Calculated properties

* Zr2IrSi (Amm2): r2SCAN unit cell volume 148.2 Å³, number of formula units Z 2
* TaHfSi (Fmmm, orthorhombic): vdW-DF3-opt1 unit cell volume (24 atoms) 405.5 Å³, volume per atom 16.90 Å³